DFT results

When potassium uranate (I4/mmm) is calculated with HSE06, the cell volume is 248.8 Å³ and the number of atoms in the cell is 14.

When LuCoIn5 (P4/mmm) is calculated with r2SCAN, the cell volume V is 150.4 Å³ and the number of atoms in the cell is 7.

We ran r2SCAN on ThRu2Si2 (I4/mmm) and found that its unit cell volume (10 atoms) is 172.6 Å³.

When Mg2CdZn2S5 (I-4m2) is calculated with SevenNet-0 (machine-learned potential), the volume of the conventional unit cell (20 atoms) is 450.0 Å³.

We ran Tersoff (force field) on Si7Ge (P-43m) and found that its unit cell volume is 162.7 Å³, its number of formula units Z is 1 and its volume per atom is 20.33 Å³.

When Li2PdH4 (I4/mmm) is calculated with PBEsol, the unit cell volume (Z = 2) is 126.8 Å³.

When La2BN3 (Pmmn) is calculated with r2SCAN, the cell volume is 199.4 Å³ and the number of formula units Z is 2.

When Ba2Ag5Al5 (Cmmm) is calculated with r2SCAN, the unit-cell volume is 520.8 Å³, the number of atoms in the cell is 24 and the volume per atom is 21.70 Å³.